Computed values

Task: estimate the DFT-HSE06 result for a H-for-O substitution (H_O) in Fr3OI in #194 (site fraction 1/6).
Answer: computed maximum bandgap in the neighbourhood of the Fermi energy 2.237 eV and computed HOMO-LUMO energy gap ΔE_HL 0.000 eV

Q: What does r2SCAN+D3(BJ) give for Nb2Re2S5Te3 in #156 (under biaxial strain of +2% in the (0001) plane)?
A: The near-Fermi-level density of states (DOS, window half-width ≈ 0.4 eV) is 0.720 states/eV per atom, the energy difference ΔE with respect to the unstrained lattice is 6.527 meV/atom and the avg. in-plane stress (+ = tension) is 2.330 GPa.